Computed values

r2SCAN+rVV10 predicts that a film of Cr(110) on Li-ended LiAlO2(101) has an equilibrium interfacial distance d0 of 1.61 angstrom. r2SCAN+rVV10 predicts that a film of TiAl(101) on BaO-ended BaTiO3(001) (remark: the interface didn't stay intact) has an equilibrium interfacial distance d0 of 2.48 angstrom.